Q: What does r2SCAN give for CdHgZn2Se4 (space group I-4)?
A: The unit cell volume (16 atoms) is 411.4 Å³.

Q: What does optB88-vdW give for Sr2Sn (space group Pnma)?
A: The unit cell volume (12 atoms) is 448.7 Å³.

Q: What does r²SCAN+rVV10 give for YZrN2 (space group P4/mmm)?
A: The unit cell volume (Z = 1) is 52.49 Å³.

Task: estimate the LDA result for Cu2Sb-type manganese aluminum germanide.
Answer: unit cell volume (6 atoms) 84.27 Å³